[GGA-PBEsol] Mg5ZnSTe5 in P3m1: theoretical direct gap Eg,dir = 1.454 eV
[r²SCAN+rVV10] film of SrTiO3 (100) (Pm-3m) on GaAs (100) (F-43m), coincidence cell 2: work of separation per unit interface area = 1.32 J/m^2, minimum film–substrate interatomic distance = 1.87 Å, potential energy step across the interfacial dipole layer = -0.43 eV
[r²SCAN+U+rVV10] AgNiF2 in R-3m: unscreened intraband plasma energy = 4.15 eV, lowest of the three principal unscreened plasma energies = 0.17 eV, position of the lowest plasmon resonance = 2.68 eV, interband absorption onset energy = 0.54 eV, transparency window width above the plasmon energy = 0.32 eV, LSPR quality factor −ε′/ε″ (λ = 633 nm) = 2.9
[r²SCAN+rVV10] BaAu2GeSe2S2 in C2: electron effective mass = 0.38 m0
[r²SCAN] MnGaGe in P4/nmm: volume per atom = 16.2 Å³ per atom
[HSE06+BSE] cesium hexafluorobromate in R-3m: Eb (lowest direct exciton) = 2.830 eV, energy of the first bright exciton = 3.054 eV
[r²SCAN+DMFT at 600 K with a fixed double counting] Ti2Cr3Pt3 in Pmmm, double counting: fixed, bands: r2scan, kelvin: 600: magnetic-ion character at the poorer band edge in DMFT, set to 0 if gapless or if a wide band determines the gap = 0.00 %
[r²SCAN] SmNi2Sb2 in P4/nmm: nearest-neighbour bond length d(Ni–Sb) = 2.48 Å, nearest-neighbour bond length d(Sm–Ni) = 3.23 Å
[r²SCAN+rVV10] Rb3TaS4 in Pnma: hole effective mass along [010] = 2.7 m0, mh* along a = 2.9 m0, hole eff. mass (c direction) = 7.8 m0
[HSE12s+SOC] CrB-type YGe in Cmcm, (110) surface, 7.9 Å film: WF = 2.40 eV
[r²SCAN] Zr2Pd3Ga4 in Cmce: N_4d(EF) of Zr in states/(eV·Zr atom) = 1.28, N_4d(EF) of Pd in states/(eV·Pd atom) = 0.30, N_4s(EF) of Ga in states/(eV·Ga atom) = 0.037, N_4p(EF) of Ga in states/(eV·Ga atom) = 0.35
[r²SCAN] CaMg30HfO32 in P4/mmm: density of states at the Fermi level with spin-orbit coupling = 0.07 per eV per atom, cohesion energy calculated with SO coupling = 5.24 eV/atom
[r²SCAN] TiMn2Ga in Fm-3m, fixed WMn2Ga cell (remark: doubtful): lowest zone-center optical phonon frequency (negative if imaginary) = 185.0 1/cm
[r²SCAN+U] CaZnCo2F8 in Cmmm, 300 K: median free path ℓ of the phonons that carry heat = 7.8 nm, median speed of heat-carrying phonons = 2.8 km/s, median lifetime of heat-carrying phonons = 2.6 ps
[PET-OMAD-S+D3(BJ) (machine-learned potential)] CO2 in P42/mnm, at 0.5 GPa: lowest zone-center optical phonon frequency (negative if imaginary) = 97.17 1/cm
[r²SCAN] Y3MgZn4 in R-3m: zz component of the Mg electric-field-gradient tensor in its principal axis system = 0.79 ×10²¹ V/m², magnesium electric field gradient (EFG) asymmetry parameter = 0.00, unsigned quadrupole coupling constant (QCC) of Mg = 3.79 MHz, highest pure quadrupole resonance frequency of magnesium = 1.14 MHz
[r²SCAN] ZnVTeO6 in C2/c: magnetic moment on the vanadium atom = 0.77 μ_B
[r²SCAN with HSE06 band edges] beta-yttrium disilicate in C2/m, F dopant on an O site (F_O), 4i site at (0.38, 0, 0.71): (+1/-1) transition level above the valence band = 5.35 eV, (+1/-1) transition level below the conduction band = 1.25 eV
[HSE06+SOC] InAs1−xPx (x = 0.875)/In0.875Ga0.125As0.6875P0.3125 on a (001) InP substrate: conduction band lineup (second layer measured from the first layer) = -0.256 eV, valence band lineup (first layer measured from the second layer) = -0.310 eV, theoretical bandgap of the first layer = 1.234 eV, theoretical bandgap of the second layer = 0.668 eV
[r²SCAN] Ca3Zn2Ga in P4/mmm: Zn 3d PDOS per atom integrated over occupied states = 10, centroid of the occupied Zn 3d PDOS (EF = 0) = -7.18 eV, Ga 4s PDOS per atom integrated over occupied states = 1.7, centroid of the occupied Ga 4s PDOS (EF = 0) = -5.79 eV, Ga 4p PDOS per atom integrated over occupied states = 3.0, centroid of the occupied Ga 4p PDOS (EF = 0) = -1.37 eV
[r²SCAN+U] RbCaTiF6 in Imma: mh* along a = 37 m0
[r²SCAN+U] MnNpCl5 in C2/c: mean atoms-in-molecules (AIM) charge on Mn = 1.44 e, mean atoms-in-molecules (AIM) charge on Np = 2.14 e, mean atoms-in-molecules (AIM) charge on Cl = -0.72 e
[r²SCAN] MgAu2ZnSn in P3m1, fixed MgAu2ZnAl cell (remark: without LO-TO splitting): highest-frequency Γ mode without LO–TO splitting = 305 1/cm
[SCAN] CuAl3 in Pm-3n: DOS near EF (about ±0.2 eV) = 0.378 states/eV per atom
[r²SCAN] Sr4RhO6 in R-3c: first moment of the normalized phonon density of states = 273 1/cm, Debye temperature ΘD based on the mean phonon frequency ⟨ω⟩ = 523 K, largest phonon DOS gap = 11 1/cm, ZPE = 50.7 meV atom⁻¹, cV(298 K) = 0.423 kJ/(kg K)
[r²SCAN] aluminum thiophosphate in P-42c (remark: signs depend on the cell's orientation): second-harmonic generation coefficient d14 = 7.40 pm/V
[r²SCAN] NdNiGa4 in Cmcm: stiffness matrix element C11 = 171 GPa, stiffness matrix element C12 = 50.8 GPa, stiffness matrix element C13 = 71.8 GPa, stiffness matrix element C22 = 154 GPa, stiffness matrix element C23 = 51.6 GPa, stiffness matrix element C33 = 153 GPa
[r²SCAN] CaAu4Zn2 in I4/mmm: E_form = -0.50 eV/atom
[r²SCAN+rVV10] RbCdInI4 in P21/m: E_form = -0.92 eV/atom
[r²SCAN+rVV10, quasi-harmonic to first order] silver aluminum telluride in I-42d: c-axis CTE at room temperature (r2SCAN) = -1.9 ×10⁻⁶ K⁻¹
[r²SCAN] Na2Mn2GeS6 in C2/m: magnetization M = 0.00 μB per atom
[LDA] SrCu2Cd in R-3m: theoretical band gap Eg = 0.00 eV